First-principles data

formula, symmetry, theory, result
tetragonal Pd5CdP, "P4/mmm, #123", DFT (r2SCAN), mean Bader charge (Pd) -0.13 e; mean Bader charge (Cd) 0.54 e; mean Bader charge (P) 0.09 e
orthorhombic YScIr2, "Cmmm, #65", DFT (r2SCAN), mean Bader charge (Y) 1.67 e; mean Bader charge (Sc) 1.65 e; mean Bader charge (Ir) -1.66 e
monoclinic Fe2Ni6Ga, "C2/m, #12", DFT (r2SCAN), mean Bader charge (Fe) 0.45 e; mean Bader charge (Ni) -0.19 e; mean Bader charge (Ga) 0.26 e
monoclinic ThZrF8, "P2_1/c, #14", DFT (r2SCAN), mean Bader charge (Th) 3.12 e; mean Bader charge (Zr) 2.92 e; mean Bader charge (F) -0.75 e
Ca2Cu3In5, Cmc21, DFT (r2SCAN), mean Bader charge (Ca) 1.35 e; mean Bader charge (Cu) -0.61 e; mean Bader charge (In) -0.17 e
monoclinic Ca3AgAl3, "C2/m, #12", DFT (r2SCAN), mean Bader charge (Ca) 1.34 e; mean Bader charge (Ag) -1.68 e; mean Bader charge (Al) -0.78 e
tetragonal La5Au4Zn, "P4/mmm, #123", DFT (r2SCAN), mean Bader charge (La) 1.42 e; mean Bader charge (Au) -1.50 e; mean Bader charge (Zn) -1.11 e
LiTl2PS4, Fddd, r2SCAN+rVV10, mean Bader charge (Li) 0.87 e; mean Bader charge (Tl) 0.66 e; mean Bader charge (P) 1.55 e; mean Bader charge (S) -0.93 e
cubic Fr2LiAcBr6, "Fm-3m, #225", r2SCAN+rVV10, mean Bader charge (Fr) 0.87 e; mean Bader charge (Li) 0.91 e; mean Bader charge (Ac) 2.13 e; mean Bader charge (Br) -0.80 e
monoclinic C16H14Br2N2, "P2_1/c, #14", r2SCAN+rVV10, mean Bader charge (C) 0.11 e; mean Bader charge (H) 0.06 e; mean Bader charge (N) -1.24 e; mean Bader charge (Br) -0.09 e
monoclinic V8C2N, "C2/m, #12", DFT (r2SCAN), mean Bader charge (V) 0.71 e; mean Bader charge (C) -1.93 e; mean Bader charge (N) -1.83 e
tetragonal Ni12Al3Si, "P4/mmm, #123", DFT (r2SCAN), mean Bader charge (Ni) -0.55 e; mean Bader charge (Al) 2.05 e; mean Bader charge (Si) 0.45 e